Calculated properties

r2SCAN+rVV10 predicts that TeSe2 in P2 has a C44 of 7.1 GPa, a C55 of 24.1 GPa, a C66 of 22.3 GPa, a C15 of 1.9 GPa, a C25 of 9.1 GPa and a C35 of -9.0 GPa.
r2SCAN+rVV10 gives C12H24CaCl2N6O7 in C2, No. 5 a C46 of -2.6 GPa.
r²SCAN predicts that V2Mo8Al in C2/m, No. 12 has a C44 of 99.8 GPa, a C55 of 103 GPa, a C66 of 93.8 GPa, a C15 of 12.4 GPa, a C25 of -9.4 GPa and a C35 of 2.0 GPa.
r²SCAN gives Ti3MnPd4 in P4/mmm (remark: elastically unstable) a C11 of 132 GPa, a C12 of 139 GPa, a C13 of 120 GPa, a C33 of 166 GPa, a C44 of 72.7 GPa and a C66 of 94.2 GPa.
r²SCAN predicts that Y3MgFe in C2/m, No. 12 has a C44 of 15.3 GPa, a C55 of 20.7 GPa, a C66 of 17.6 GPa, a C15 of 2.2 GPa, a C25 of -3.5 GPa and a C35 of 0.7 GPa.
r²SCAN gives Zr5Mn4In in P4/mmm, No. 123 a C11 of 154 GPa, a C12 of 37.3 GPa, a C13 of 62.1 GPa, a C33 of 127 GPa, a C44 of 68.0 GPa and a C66 of 29.9 GPa.
r²SCAN predicts that SrScPO in Pmc21, No. 26 (remark: elastically unstable) has a C44 of 25.1 GPa, a C55 of 25.1 GPa and a C66 of -2.3 GPa.
r²SCAN gives Pd2AgAu3 in Fddd, No. 70 a C44 of 54.6 GPa, a C55 of 22.6 GPa and a C66 of 54.4 GPa.
r²SCAN predicts that Zr9In2Sn in P4/mmm, No. 123 has a C11 of 141 GPa, a C12 of 82.8 GPa, a C13 of 82.2 GPa, a C33 of 141 GPa, a C44 of 77.0 GPa and a C66 of 76.4 GPa.
r²SCAN gives HfGeSi in Cmcm, No. 63 a C44 of 96.3 GPa, a C55 of 110 GPa and a C66 of 89.0 GPa.
r²SCAN predicts that Sc2Mn3Ni in C2/m, No. 12 has a C11 of 136 GPa, a C12 of 42.0 GPa, a C13 of 41.4 GPa, a C22 of 123 GPa, a C23 of 40.3 GPa and a C33 of 181 GPa.
r²SCAN gives Sc4PdPt2Au in R-3m, No. 166 a C11 of 194 GPa, a C12 of 107 GPa, a C13 of 104 GPa, a C33 of 185 GPa, a C44 of 41.7 GPa and a C14 of -4.3 GPa.
r²SCAN predicts that lithium tetrafluoroborate in P3121, No. 152 has a C11 of 16.6 GPa, a C12 of 6.1 GPa, a C13 of 7.3 GPa, a C33 of 27.9 GPa, a C44 of 7.2 GPa and a C14 of 1.4 GPa.
r2SCAN+rVV10 gives MnZr4Te8 in C2/m, No. 12 a C44 of 33.6 GPa, a C55 of 30.2 GPa, a C66 of 30.4 GPa, a C15 of -0.3 GPa, a C25 of -7.4 GPa and a C35 of 7.0 GPa.
r²SCAN gives CuAgZn2 in P4/mmm a C11 of 148 GPa, a C12 of 102 GPa, a C13 of 112 GPa, a C33 of 129 GPa, a C44 of 75.1 GPa and a C66 of 67.2 GPa.
r²SCAN predicts that La2NiAg2 in C2/m, No. 12 has a C11 of 75.6 GPa, a C12 of 48.8 GPa, a C13 of 50.0 GPa, a C22 of 80.4 GPa, a C23 of 50.3 GPa and a C33 of 84.2 GPa.
r²SCAN gives sodium rhodizonate (NaC3O3) a C44 of 1.7 GPa, a C55 of 15.1 GPa and a C66 of 7.1 GPa.
r²SCAN predicts that lutetium in R-3m, No. 166 has a C11 of 100 GPa, a C12 of 29.4 GPa, a C13 of 18.8 GPa, a C33 of 87.6 GPa, a C44 of 31.6 GPa and a C14 of 5.6 GPa.
r²SCAN predicts that ZrTiSb2 in P21, No. 4 has a C44 of 48.7 GPa, a C55 of 48.4 GPa, a C66 of 48.6 GPa, a C15 of -4.4 GPa, a C25 of 1.2 GPa and a C35 of -3.8 GPa.
r²SCAN predicts that Mg3Ru2ZnSn3 in P-62m, No. 189 has a C11 of 179 GPa, a C12 of 70.8 GPa, a C13 of 72.4 GPa, a C33 of 133 GPa and a C44 of 51.9 GPa.
r2SCAN+U predicts that Y2Co(SO4)2(TeO3)2 in P-1, No. 2 has a C11 of 104 GPa, a C12 of 22.6 GPa, a C13 of 38.8 GPa, a C22 of 104 GPa, a C23 of 37.3 GPa and a C33 of 79.8 GPa.
r²SCAN predicts that MgAuGa in P-62m, No. 189 has a C11 of 163 GPa, a C12 of 67.1 GPa, a C13 of 73.5 GPa, a C33 of 81.4 GPa and a C44 of 37.0 GPa.
r²SCAN gives Y2Ag3Ga in Pmm2 a C11 of 86.1 GPa, a C12 of 49.1 GPa, a C13 of 48.2 GPa, a C22 of 149 GPa, a C23 of 79.9 GPa and a C33 of 144 GPa.
r²SCAN predicts that KTb2CuS4 in Cmcm, No. 63 has a C44 of 26.9 GPa, a C55 of 32.6 GPa and a C66 of 44.9 GPa.